Ag3Sn (Pm-3m, #221) | PBEsol with the coupling to phonons | Sommerfeld coefficient 3.97 mJ/(mol K²)
Be4Al3B4 (I4/mmm, #139) | PBEsol with the coupling to phonons | Sommerfeld coefficient 6.03 mJ/(mol K²)
HfTiBe2 (Fm-3m, #225) | PBEsol with the coupling to phonons | Sommerfeld coefficient 2.48 mJ/(mol K²)
BaPd5 (P6/mmm) | PBEsol with the coupling to phonons | Sommerfeld coefficient 17.57 mJ/(mol K²)